{"formula": "GaCo2Ge", "sg": "Fm-3m, no. 225", "xc": "MACE-MPA-0 (machine-learned potential)", "lowest ω_opt(Γ) (< 0 if imaginary) [1/cm]": 168.3}
{"formula": "TcCa3O6", "sg": "R-3, no. 148", "xc": "r2SCAN", "DOS effective mass md* of the conduction band [m₀]": 3.0, "CB effective density of states at room temperature [cm⁻³]": 1.3e+20, "separation between the lowest conduction band and the next one of the same spin [eV]": 0.01, "separation between the spin-up and spin-down conduction band minima [eV]": 0.40, "mh* [m₀]": 6.5, "density of states effective mass of holes [m₀]": 5.5}
{"formula": "Al5NbSc6", "sg": "Immm, no. 71", "xc": "r2SCAN", "stiffness matrix element C11 [GPa]": 175, "stiffness matrix element C12 [GPa]": 73.1, "stiffness matrix element C13 [GPa]": 7.5, "stiffness matrix element C22 [GPa]": 115, "stiffness matrix element C23 [GPa]": 69.3, "stiffness matrix element C33 [GPa]": 177}
{"formula": "RhFeSrP2", "sg": "I-4m2, no. 119", "xc": "r2SCAN", "elastic modulus C33 [GPa]": 111.6, "elastic modulus C44 [GPa]": 33.73, "νH": 0.268, "speed of sound (longitudinal, polycrystalline) [km/s]": 5.399, "S-wave velocity of the polycrystalline material [km/s]": 3.039, "elastic Debye temperature θD [K]": 387.4}
{"formula": "TiRu2Ge", "sg": "Fm-3m", "case": "+5.4% shear strain between [110] and [001]", "xc": "PET-MAD-S 1.6 (machine-learned potential)", "lowest ω_opt(Γ) (< 0 if imaginary) [1/cm]": 173.9}
{"formula": "Zn4O3S", "sg": "I-42m, no. 121", "case": "holes", "xc": "HSE06 with spin–orbit coupling", "S at carrier concentration 1e+18 cm⁻³ and T = 600 K [uV/K]": 775, "S at carrier concentration 1e+19 cm⁻³ and T = 600 K [uV/K]": 577, "S at carrier concentration 1e+20 cm⁻³ and T = 600 K [uV/K]": 380, "S at carrier concentration 1e+21 cm⁻³ and T = 600 K [uV/K]": 193}
{"formula": "In3ZnAs3Te", "sg": "R3m, no. 160", "xc": "r2SCAN+rVV10", "G [GPa]": 27, "E [GPa]": 69}
{"formula": "YNi4Sn2", "sg": "I4/mcm", "xc": "r2SCAN", "DOS(EF) [per eV per atom]": 0.59}